Computed values

When V2CoAl (I4/mmm) is calculated with r²SCAN, the E_above_hull is 55 meV atom⁻¹, the atomisation energy per atom is 4.72 eV per atom, the total DOS at the Fermi energy is 0.63 per eV per atom, the Sommerfeld constant without mass enhancement is 5.96 mJ/(mol K²) and the crystallographic density D_x is 6.18 g/cm3.

We ran r²SCAN on Sc3Ru2RhGa3 (P-62m) and found that its E_above_hull is 68 meV atom⁻¹, its atomisation energy per atom is 4.99 eV per atom, its total DOS at the Fermi energy is 0.60 per eV per atom, its Sommerfeld constant without mass enhancement is 12.69 mJ/(mol K²) and its crystallographic density D_x is 7.25 g/cm3.

When Sr2MgAu3In4 (P-4m2) is calculated with r²SCAN, the E_above_hull is 64 meV atom⁻¹, the atomisation energy per atom is 3.09 eV per atom, the total DOS at the Fermi energy is 0.48 per eV per atom, the Sommerfeld constant without mass enhancement is 11.4 mJ/(mol K²), the crystallographic density D_x is 8.24 g/cm3 and the heat of formation with spin-orbit effects included is -0.583 eV per atom.

When V3Ru4Ga (Pmmm) is calculated with r²SCAN, the E_above_hull is 42 meV atom⁻¹, the atomisation energy per atom is 5.65 eV per atom, the total DOS at the Fermi energy is 0.82 per eV per atom, the Sommerfeld constant without mass enhancement is 15.36 mJ/(mol K²) and the crystallographic density D_x is 9.73 g/cm3.

When BaPd3P (P4/nmm) is calculated with r²SCAN, the E_above_hull is 32 meV atom⁻¹, the atomisation energy per atom is 4.35 eV per atom, the total DOS at the Fermi energy is 0.49 per eV per atom, the Sommerfeld constant without mass enhancement is 5.80 mJ/(mol K²) and the crystallographic density D_x is 8.22 g/cm3.

We ran r²SCAN on MoFeNiRh (I-4m2) and found that its E_above_hull is 89 meV atom⁻¹, its atomisation energy per atom is 5.17 eV per atom, its total DOS at the Fermi energy is 0.57 per eV per atom, its Sommerfeld constant without mass enhancement is 5.36 mJ/(mol K²) and its crystallographic density D_x is 10.1 g/cm3.

We ran r²SCAN on La3Au4Al2 (C2/m) and found that its E_above_hull is 4 meV atom⁻¹, its atomisation energy per atom is 4.49 eV per atom, its total DOS at the Fermi energy is 0.71 per eV per atom, its Sommerfeld constant without mass enhancement is 15.03 mJ/(mol K²), its crystallographic density D_x is 9.76 g/cm3 and its heat of formation with spin-orbit effects included is -0.887 eV per atom.

We ran r²SCAN on ZrRhAu (I4mm) and found that its E_above_hull is 40 meV atom⁻¹, its atomisation energy per atom is 5.57 eV per atom, its total DOS at the Fermi energy is 0.69 per eV per atom, its Sommerfeld constant without mass enhancement is 4.86 mJ/(mol K²), its crystallographic density D_x is 12.31 g/cm3 and its heat of formation with spin-orbit effects included is -0.737 eV per atom.

We ran r²SCAN on BaLaCu2As2 (P-3m1) and found that its E_above_hull is 82 meV atom⁻¹, its atomisation energy per atom is 4.23 eV per atom, its total DOS at the Fermi energy is 0.55 per eV per atom, its Sommerfeld constant without mass enhancement is 7.74 mJ/(mol K²) and its crystallographic density D_x is 6.59 g/cm3.

We ran r2SCAN+rVV10 on AlSnSe (R-3m) and found that its E_above_hull is 169 meV atom⁻¹, its atomisation energy per atom is 3.69 eV per atom, its total DOS at the Fermi energy is 0.21 per eV per atom, its Sommerfeld constant without mass enhancement is 1.47 mJ/(mol K²), its crystallographic density D_x is 4.43 g/cm3 and its heat of formation with spin-orbit effects included is -0.385 eV per atom.

We ran r²SCAN on Hf7AuC5 (Cmcm) and found that its E_above_hull is 0.0 meV atom⁻¹, its atomisation energy per atom is 7.59 eV per atom, its total DOS at the Fermi energy is 0.26 per eV per atom, its Sommerfeld constant without mass enhancement is 7.9 mJ/(mol K²), its crystallographic density D_x is 13.35 g/cm3 and its heat of formation with spin-orbit effects included is -0.985 eV per atom.

When TiTaGaC (P63mc) is calculated with r²SCAN, the E_above_hull is 0.0 meV atom⁻¹, the atomisation energy per atom is 6.54 eV per atom, the total DOS at the Fermi energy is 0.27 per eV per atom, the Sommerfeld constant without mass enhancement is 2.60 mJ/(mol K²), the crystallographic density D_x is 9.33 g/cm3 and the heat of formation with spin-orbit effects included is -0.766 eV per atom.

When Sc4ZnGa3 (R-3m) is calculated with r²SCAN, the E_above_hull is 31 meV atom⁻¹, the atomisation energy per atom is 3.86 eV per atom, the total DOS at the Fermi energy is 0.45 per eV per atom, the Sommerfeld constant without mass enhancement is 8.48 mJ/(mol K²) and the crystallographic density D_x is 5.09 g/cm3.

We ran r²SCAN on AlRhO2 (P63/mmc) and found that its E_above_hull is 95 meV atom⁻¹, its atomisation energy per atom is 5.85 eV per atom, its total DOS at the Fermi energy is 0.46 per eV per atom, its Sommerfeld constant without mass enhancement is 4.28 mJ/(mol K²) and its crystallographic density D_x is 6.68 g/cm3.

We ran r²SCAN on La5RhZn4 (P4/mmm) and found that its E_above_hull is 40 meV atom⁻¹, its atomisation energy per atom is 3.50 eV per atom, its total DOS at the Fermi energy is 0.88 per eV per atom, its Sommerfeld constant without mass enhancement is 20.8 mJ/(mol K²) and its crystallographic density D_x is 6.84 g/cm3.

We ran r2SCAN+rVV10 on Sn5SbTe4 (I4/m) and found that its E_above_hull is 16 meV atom⁻¹, its atomisation energy per atom is 3.23 eV per atom, its total DOS at the Fermi energy is 0.36 per eV per atom, its Sommerfeld constant without mass enhancement is 8.4 mJ/(mol K²), its crystallographic density D_x is 6.60 g/cm3 and its heat of formation with spin-orbit effects included is -0.204 eV per atom.

We ran r2SCAN+U+rVV10 on CuMnO2F2 (Cmmm) and found that its E_above_hull is 111 meV atom⁻¹, its total DOS at the Fermi energy is 0.29 per eV per atom, its Sommerfeld constant without mass enhancement is 4.08 mJ/(mol K²) and its crystallographic density D_x is 4.69 g/cm3.

When In2ZrNb2S6 (R32) is calculated with r2SCAN+rVV10, the E_above_hull is 84 meV atom⁻¹, the atomisation energy per atom is 5.11 eV per atom, the total DOS at the Fermi energy is 0.44 per eV per atom, the Sommerfeld constant without mass enhancement is 11.3 mJ/(mol K²) and the crystallographic density D_x is 4.71 g/cm3.

We ran r²SCAN on Ca2YCu2Al7 (R-3m) and found that its E_above_hull is 17 meV atom⁻¹, its atomisation energy per atom is 3.84 eV per atom, its total DOS at the Fermi energy is 0.36 per eV per atom, its Sommerfeld constant without mass enhancement is 10.2 mJ/(mol K²) and its crystallographic density D_x is 3.58 g/cm3.

When Fe4RuRh15 (P4/mmm) is calculated with r²SCAN, the E_above_hull is 19 meV atom⁻¹, the atomisation energy per atom is 5.41 eV per atom, the total DOS at the Fermi energy is 0.85 per eV per atom, the Sommerfeld constant without mass enhancement is 40.0 mJ/(mol K²) and the crystallographic density D_x is 11.48 g/cm3.

When SrAgAu (Pnma) is calculated with r²SCAN, the E_above_hull is 0.0 meV atom⁻¹, the atomisation energy per atom is 3.27 eV per atom, the total DOS at the Fermi energy is 0.30 per eV per atom, the Sommerfeld constant without mass enhancement is 2.13 mJ/(mol K²), the crystallographic density D_x is 8.73 g/cm3 and the heat of formation with spin-orbit effects included is -0.575 eV per atom.

When Mg2Rh5GeP2 (P4/mbm) is calculated with r²SCAN, the E_above_hull is 54 meV atom⁻¹, the atomisation energy per atom is 4.83 eV per atom, the total DOS at the Fermi energy is 0.33 per eV per atom, the Sommerfeld constant without mass enhancement is 7.7 mJ/(mol K²) and the crystallographic density D_x is 8.05 g/cm3.

When LiSr6Tl (I4/mmm) is calculated with r²SCAN, the E_above_hull is 18 meV atom⁻¹, the atomisation energy per atom is 1.95 eV per atom, the total DOS at the Fermi energy is 0.45 per eV per atom, the Sommerfeld constant without mass enhancement is 8.48 mJ/(mol K²), the crystallographic density D_x is 3.36 g/cm3 and the heat of formation with spin-orbit effects included is -0.160 eV per atom.

When Y2VPd9 (P4/mmm) is calculated with r²SCAN, the E_above_hull is 9 meV atom⁻¹, the atomisation energy per atom is 4.82 eV per atom, the total DOS at the Fermi energy is 0.36 per eV per atom, the Sommerfeld constant without mass enhancement is 10.1 mJ/(mol K²) and the crystallographic density D_x is 10.09 g/cm3.